Simulation summary

CsKGeO3 (C2/m) by r2SCAN → net moment 0.00 μB/formula unit
Li3Cd2VO6 (C2/m, #12) by PBE+U → net magnetic moment 0.00 μB per formula unit
Ca8Ni15O21(BO5)(O2)7 (P1) by r2SCAN+U (remark: the magnetic order is undecided) → total magnetic moment per formula unit 3.00 μB
SrCuScTe3 (Cmcm) by r2SCAN+rVV10 → magnetic moment per formula unit 0.00 μB
SrBaRu2O6 (P4/mmm, #123) by LDA (remark: doubtful) → total magnetic moment per formula unit 2.02 μB
CMn2 (P-3m1, #164) by AM05 → magnetic moment 3.52 μB/formula unit
titanite-type MnSi2O5 by r2SCAN+U → total magnetic moment per formula unit 0.00 Bohr magnetons
Fe3Ir8 (C2/m, #12) by r2SCAN → net moment per formula unit 3.18 μB
Y2Ni2In (Cmmm, #65) by r2SCAN → total magnetic moment per formula unit 0.00 μB
VAu2 (Cmcm, #63) by BLYP (remark: in its own antiferromagnetic order) → net magnetic moment 0.00 μB/formula unit
ScNbTc4 (F-43m, #216) by r2SCAN → magnetic moment 0.00 μB/formula unit
BaTe2O7 (Cmcm, #63) by r2SCAN → total spin moment 0.00 μB per formula unit
FeCuSi (P63/mmc, #194) by mBEEF (remark: not the ground state) → total magnetic moment per formula unit 1.76 μB
MgHgZn2S4 (I-42m, #121) by r2SCAN → total magnetic moment per formula unit 0.00 μB
strontium nitride (Ia-3, #206) by r2SCAN → net moment per formula unit 0.00 μB
Ba2PdTiO6 (P3m1, #156) by HSE06 → magnetic moment 0.00 μB per formula unit
SrMn2Sb2 (P-3m1, #164) by PBEsol (remark: not the ground state) → total magnetic moment 6.72 μB/formula unit
Sr2CoH6 (Fm-3m, #225) by r2SCAN → net magnetic moment 0.00 μB/formula unit
Nb6Si2O11 (R-3m, #166) by r2SCAN → net moment 0.00 μB/formula unit
bismuth sulfide iodide (P-3m1, #164) by r2SCAN+rVV10 → total spin moment 0.00 μB per formula unit
KThSe4 (Cmmm, #65) by r2SCAN+rVV10 → total magnetic moment per formula unit 0.00 Bohr magnetons
LiGaTi2O6 (C2/m) by PBEsol → net moment 0.00 μB/formula unit
ScFeC2 (Amm2, #38) by r2SCAN (remark: other calculations of this phase find no net moment) → magnetic moment 1.59 μB per formula unit
Fr2MnTeO6 (P-6m2, #187) by r2SCAN+U → total magnetic moment per formula unit 0.00 μB
samarium tantalate (P21/c, #14) by r2SCAN (remark: 4f moments left out) → net moment 0.00 μB/formula unit
epsilon carbide (Fe3C) by SCAN → net moment per formula unit 6.67 μB
Sn3O4 (P21/c) by r2SCAN → magnetic moment 0.00 μB/formula unit
Ca4LaBi3O (P-31m, #162) by r2SCAN → magnetic moment 0.00 μB per formula unit
alarsite (aluminium arsenate) by r2SCAN+rVV10 → magnetic moment per formula unit 0.00 μB
CoNiCu6 (P3m1, #156) by r2SCAN+rVV10 (remark: another spin order may be lower) → net magnetic moment 2.15 μB per formula unit
KSc3O5 (P-6m2, #187) by r2SCAN → magnetic moment 0.00 μB/formula unit
FeCo7 (Fm-3m, #225) by rMS-RPBEl → net magnetic moment 14.97 μB per formula unit